DFT results

| formula | space group | theory | magnetocrystalline anisotropy constant [MJ/m³] | magnetic anisotropy field H_K [T] | magnetic hardness parameter κ | theoretical maximum energy product [kJ/m³] | spin magnetization [T] |
|---|---|---|---|---|---|---|---|
| LaScNi10 | Pmmm, no. 47 | r2SCAN+SOC | 0.25 | 2.3 | 2.10 | 14 | 0.27 |